Simulation summary

| Formula | Space group | Method | Result |
|---|---|---|---|
| BSe | R-3m | r2SCAN+rVV10 | unit-cell parameter a 3.257 angstrom; lattice constant c 21.24 angstrom; calculated density 4.585 g cm⁻³; average distance from each atom to its closest neighbor 1.888 angstrom; shortest distance between boron and a neighbouring atom 1.682 angstrom |
| LaIr4Ge6 | I-42m | r²SCAN | n(Ge 4s) per atom summed over filled states 1.4; centroid of the occupied Ge 4s PDOS (EF = 0) -9.59 eV; n(Ge 4p) per atom summed over filled states 2.6; centroid of the occupied Ge 4p PDOS (EF = 0) -4.30 eV |